DFT results

When cubic LiMg₂La (Fm3̄m) is calculated with GW (G0W0@PBEsol), the density of states N(E) averaged over approximately EF ± 0.2 eV is 0.452 states/eV per atom and the average Fermi velocity is 4.414 10⁵ m/s.

When SnMoSe4 (C2/m) is calculated with rVV10, the density of states N(E) averaged over approximately EF ± 0.2 eV is 0.640 states/eV per atom.

When orthorhombic Ti₃W₂Zn (Cmmm) is calculated with SG4, the density of states N(E) averaged over approximately EF ± 0.2 eV is 0.993 states/eV per atom.

We ran r2SCAN+SOC on orthorhombic Sr₂Au₃Ag₄ (Fmmm) (+1.5% uniaxial strain parallel to [001]) and found that its density of states N(E) averaged over approximately EF ± 0.2 eV is 0.344 states/eV per atom.